First-principles data

r²SCAN+rVV10 run on Li2GeSe3 (Cmc21) finished: unit cell volume (24 atoms) = 558.0 Å³, volume per atom = 23.25 Å³
TPSSh run on Cs3K2AgSb2 (R-3m) finished: unit cell volume (hexagonal axes) = 1027 Å³, number of atoms in the cell = 24
optB88-vdW run on PdZnAgCu (P4mm) (remark: doubtful: it relaxed to a cell whose proportions differ from the given one's by over 8%) finished: unit cell volume (4 atoms) = 59.14 Å³
DFT (PBE) run on FeSn2 (I4/mcm) finished: conventional cell volume = 229.8 Å³, number of formula units Z = 4
DFT-LDA run on AgIBr (P-1) finished: cell volume V = 169.0 Å³, number of atoms in the cell = 6
DFT (PBEsol) run on Ti4RhN2 (I4/mmm) finished: volume of the unit cell (14 atoms) = 166.7 Å³, volume per atom = 11.91 Å³
SevenNet-0 (machine-learned potential) run on Sn2PbSi5 (P-42m) finished: volume of the conventional unit cell = 212.2 Å³, number of atoms in the cell = 8
rev-vdW-DF2 run on InB7P8 (Pmm2) finished: volume of the conventional unit cell (Z = 1) = 278.4 Å³, volume per atom = 17.40 Å³
MACE-MPA-0 (machine-learned potential) run on RuIr6Ag3 (P3m1) finished: unit cell volume (10 atoms) = 152.2 Å³
r2SCAN meta-GGA run on TbPt3H (R3m) finished: cell volume V (hexagonal axes) = 219.1 Å³, number of formula units Z = 3, volume per atom = 14.61 Å³
r2SCAN meta-GGA run on NaDyPbSn (P4mm) finished: unit cell volume (Z = 1) = 110.0 Å³
MACE-MPA-0 (machine-learned potential) run on NbZnCd2In3 (C2/m) finished: unit cell volume = 315.6 Å³, number of formula units Z = 2
r²SCAN+D4 run on EuMg2Sb2 (P-3m1) finished: unit cell volume = 145.9 Å³, number of atoms in the cell = 5
r²SCAN+rVV10 run on CaBi2Te4 (R-3m) finished: cell volume V (hexagonal axes, Z = 3) = 723.2 Å³, volume per atom = 34.44 Å³
r2SCAN meta-GGA run on MnPt4 (P2/m) finished: cell volume = 150.9 Å³, number of atoms in the cell = 10
HSE06 hybrid DFT run on Zn2GaAl (C2/m) finished: unit-cell volume (8 atoms) = 129.3 Å³, volume per atom = 16.17 Å³
LAK run on AgGaTe2 (I-42d) finished: volume of the conventional unit cell = 526.2 Å³, number of formula units Z = 4
EAM (force field) run on ZrPd3 (I4/mmm) finished: cell volume = 137.0 Å³, number of atoms in the cell = 8
r2SCAN meta-GGA run on Au4Pb (I4/mmm) finished: volume of the conventional unit cell = 242.1 Å³, number of formula units Z = 2
r²SCAN-L run on Ti4Ta4SiGe3 (Amm2) finished: unit cell volume = 408.7 Å³, number of atoms in the cell = 24
r2SCAN meta-GGA run on PdSnF6 (R-3) finished: unit cell volume (hexagonal axes) = 338.4 Å³, number of formula units Z = 3
MACE-MPA-0 (machine-learned potential) run on RuNi2Si6 (P-3m1) finished: cell volume (Z = 1) = 126.2 Å³
r2SCAN meta-GGA run on GeOF2 (Pna21) finished: volume of the conventional unit cell (16 atoms) = 241.9 Å³
r2SCAN meta-GGA run on TlPr2MnTe5 (C2/m) finished: unit cell volume = 1295 Å³, number of formula units Z = 4, volume per atom = 35.96 Å³
DFT (PBE) run on NbNi2B2C (I4/mmm) finished: volume of the conventional unit cell (12 atoms) = 118.0 Å³, volume per atom = 9.830 Å³
OFR2 run on Ni2GeSi (Pmc21) finished: unit cell volume = 100.2 Å³, number of atoms in the cell = 8
r²SCAN+rVV10 run on ScIrS3 (C2/m) finished: conventional cell volume = 1129 Å³, number of formula units Z = 12
DFT (PBEsol) run on Li2AgSbS4 (I-42m) finished: volume of the conventional unit cell = 347.5 Å³, number of atoms in the cell = 16, volume per atom = 21.72 Å³
r2SCAN meta-GGA run on Rb2Li2SiO4 (P-1) finished: conventional cell volume (18 atoms) = 255.6 Å³
r2SCAN meta-GGA run on Tl2HgF8 (C2/m) finished: unit cell volume (22 atoms) = 342.8 Å³
SevenNet-l3i5 (machine-learned potential) run on K2NiF4-type Ba2RuO4 (I4/mmm) finished: unit cell volume = 222.1 Å³, number of formula units Z = 2, volume per atom = 15.87 Å³
MACE-MPA-0 (machine-learned potential) run on MnZnCo2Se4 (P-42m) (remark: doubtful: it relaxed to a cell whose proportions differ from the given one's by over 8%) finished: cell volume = 166.1 Å³, number of atoms in the cell = 8, volume per atom = 20.76 Å³